Calculated properties

ScPtSb (110) on top of Cu$_{3}$NbSe$_{4}$ (110) / r²SCAN+rVV10 with HSE06 band edges / valence offset (film less substrate) 1.45 eV / conduction offset (film less substrate) 0.07 eV
F-43m SiC(110) on Fm-3m LiBr(110), fit 2 / r²SCAN+rVV10 with HSE06 band edges / valence offset (film less substrate) 1.50 eV / conduction offset (film less substrate) -2.41 eV